Within HSE06+BSE, LaHCl2 (R3m, rhombohedral) (remark: doubtful) is found to have a binding energy of the lowest direct exciton of 1.477 eV, an energy of the lowest bright exciton of 4.439 eV and a refractive index at 589 nm with excitons of 2.045.
2H delafossite copper aluminum oxide (+0.8% uniaxial deformation along [11-20]) was studied in G0W0+BSE (remark: doubtful: the reference from which the result counts may be unsound), where its binding energy of the lowest direct exciton equals 0.574 eV.
cesium hexachloroantimonate (R-3, rhombohedral) (-1.2% biaxial strain parallel to (0001)) was studied in HSE06+BSE, where its binding energy of the lowest direct exciton equals 2.090 eV and its energy of the lowest bright exciton equals 2.000 eV.
Ca2MgF6 (I4/mmm, tetragonal) was studied in HSE06+BSE, where its binding energy of the lowest direct exciton equals 1.321 eV, its energy of the lowest bright exciton equals 7.515 eV and its refractive index at 589 nm with excitons equals 1.528.
Within HSE06+BSE, C3H5NSe2 (P-1, triclinic) is found to have a binding energy of the lowest direct exciton of 1.601 eV and an energy of the lowest bright exciton of 2.709 eV.
Within HSE06+BSE, zircon-type lutetium phosphate (I41/amd, tetragonal) (+3% uniaxial deformation along [001]) (remark: doubtful) is found to have a binding energy of the lowest direct exciton of 1.858 eV, an energy of the lowest bright exciton of 6.030 eV and a refractive index at 589 nm with excitons of 1.872. In experiments on unstrained LuPO4 (I41/amd), the refractive index is 1.675 (at 589 nm, in the basal plane).
Within HSE06+BSE, LaScV2O8 (I-4m2, tetragonal) (remark: doubtful) is found to have a binding energy of the lowest direct exciton of 0.801 eV and a refractive index at 589 nm with excitons of 2.222.
Within HSE06+BSE, Na2TiTeO6 (R3, rhombohedral) ((0001) in-plane biaxial strain of -2.4%, no out-of-plane cell relaxation) is found to have a binding energy of the lowest direct exciton of 1.026 eV, an energy of the lowest bright exciton of 3.789 eV and a refractive index at 589 nm with excitons of 2.024.
Within HSE06+BSE, chlorotrifluoromethane (Cmc21, orthorhombic) (at a pressure of 6 GPa) is found to have a binding energy of the lowest direct exciton of 3.491 eV, an energy of the lowest bright exciton of 7.264 eV and a refractive index at 589 nm with excitons of 1.621.
Within HSE06+BSE, Cs2LiAlCl6 (P-3m1, trigonal) is found to have a binding energy of the lowest direct exciton of 1.187 eV and a refractive index at 589 nm with excitons of 1.806.
Cs3BiO4 (Imm2) was studied in HSE06+BSE, where its binding energy of the lowest direct exciton equals 2.135 eV and its energy of the lowest bright exciton equals 2.133 eV.
GaVO4 (Cmcm) (+0.75% uniaxial strain along [100]) was studied in HSE06+BSE, where its binding energy of the lowest direct exciton equals 1.104 eV, its energy of the lowest bright exciton equals 3.946 eV and its refractive index at 589 nm with excitons equals 2.153.
Within HSE06+BSE, GeBr4 (I-42m) (at 6 GPa) is found to have a binding energy of the lowest direct exciton of 0.746 eV, an energy of the lowest bright exciton of 3.221 eV and a refractive index at 589 nm with excitons of 2.277.
Within HSE06+BSE, BaLaFeHfO6 (I-4, tetragonal) (remark: not the ground state; doubtful) is found to have a binding energy of the lowest direct exciton of 0.659 eV, an energy of the lowest bright exciton of 3.565 eV, an onset of strong absorption (10 per μm) of 3.650 eV, a reflectance at 589 nm of 13.63 % and a refractive index at 589 nm of 2.171.